Q: What does r2SCAN meta-GGA give for hexagonal MgRh6SiAs3 (space group P-6m2, No. 187)?
A: The abs. cross section per particle volume (small sphere in water, 400–700 nm) is 13 μm²/μm³ and the abs. cross section per particle volume (small sphere in water, 700–1350 nm) is 4.9 μm²/μm³.

Task: estimate the DFT (PBEsol) result for tetragonal TiW2Cu (space group P4mm, No. 99).
Answer: density of states within about 0.2 eV of the Fermi energy 0.933 states/eV per atom and average Fermi velocity 2.420 10⁵ m/s

Q: What does r2SCAN meta-GGA give for trigonal Fe2Co (space group P-3m1, No. 164)?
A: The G is 104 GPa and the elastic modulus is 265 GPa.

Q: What does r2SCAN+rVV10 give for monoclinic C10H13ClN2O4 (space group P2_1, No. 4)?
A: The E_above_hull is 299 meV atom⁻¹, the E_coh is 4.62 eV/atom and the density is 1.51 g/cm³.

Q: What does r2SCAN meta-GGA give for orthorhombic Co5Ni7 (space group Cmmm, No. 65)?
A: The mean atoms-in-molecules (AIM) charge on Co is 0.13 e and the mean atoms-in-molecules (AIM) charge on Ni is -0.09 e.

Task: estimate the r2SCAN meta-GGA result for orthorhombic Sc2AgZn3 (space group Pmm2, No. 25).
Answer: electron occupation of the 3d subshell per scandium atom 2.1, EF-referenced center of mass of the occupied Sc 3d partial DOS -1.70 eV, electron occupation of the 4d subshell per silver atom 9.8, EF-referenced center of mass of the occupied Ag 4d partial DOS -5.32 eV, electron occupation of the 3d subshell per zinc atom 9.9 and EF-referenced center of mass of the occupied Zn 3d partial DOS -7.34 eV

Q: What does r2SCAN meta-GGA give for orthorhombic Mg5Zn (space group Pmmm, No. 47)?
A: The density of states within about 0.4 eV of the Fermi energy is 0.368 states/eV per atom.

Q: What does AM05 give for ScGaAl2N4 (space group Cmmm) (at 8 GPa)?
A: The calculated energy band gap is 2.06 eV.

Q: What does DFT-LDA give for the monoclinic Pb7Se6Te (001) surface (space group C2/m, No. 12) (9.6 Å thick layer)?
A: The surface electron affinity χ is 3.80 eV.

Task: estimate the r2SCAN+U result for tetragonal NaScVF6 (space group P4_2nm, No. 102).
Answer: average volume per atom 13.1 Å³/atom

Q: What does DFT (PBEsol) give for rhombohedral CaHgBr2 (space group R-3m, No. 166)?
A: The average volume per atom is 40.4 Å³/atom.

Q: What does r2SCAN+rVV10 give for amorphous 42.8ZnO·18.9In2O3·31.4ZrO2·6.9Ga2O3 (remark: a learned potential made the glass)?
A: The density is 5.91 g/cm³.